{"compound": "Sc2Cu2In", "space_group": "No. 136", "method": "r²SCAN", "Cu–Cu nearest-neighbor distance [Å]": 2.50, "NN Sc–Cu separation [Å]": 2.70, "NN Cu–In separation [Å]": 2.87}
{"compound": "La4NiRu2", "space_group": "Fdd2", "method": "r²SCAN", "NN La–Ru separation [Å]": 2.55, "NN La–Ni separation [Å]": 2.86}